First-principles data

compound  space group  functional  volume of the unit cell (Z = 2) [Å³]
RbB2F7  P-1, No. 2  r2SCAN+rVV10  264.4